Co3Ti3SiB2 (P-62m) by r2SCAN meta-GGA => total spin moment 0.00 μB per formula unit
Mn3Si (R-3m) by r2SCAN meta-GGA (remark: another spin order may be lower) => net magnetic moment 7.27 μB/formula unit
orthorhombic tin monoselenide (Pnma) by optB86b-vdW => net magnetic moment 0.00 μB per formula unit
AcNaTeSe (R3m) by r²SCAN+rVV10 => total spin moment per formula unit 0.00 μB